Calculated properties

With r2SCAN+rVV10, we obtain for amorphous Te-Ge (37 at.% Ge, balance Te) (remark: a learned potential made the glass) a density ρ of 5.430 g/cm^3, an E-modulus of 23.364 GPa, a ⟨CN⟩ of 2.810, an average bond distance of 2.702 Å and a formation energy of 0.059 eV per atom.
Calculations on brownmillerite-type Sr2MnAlO5 with r2SCAN+U yield a bulk modulus B of 130 GPa.